compound  space group  functional  result
Mg2CdZnS4  P-4m2  PBEsol  long-wavelength refractive index (mean over directions) 2.251; birefringence (extraordinary less ordinary index) -0.022
cubic intermetallic PdAl2  Fm-3m  r2SCAN  mean energy of a set of vacancies 1.71 eV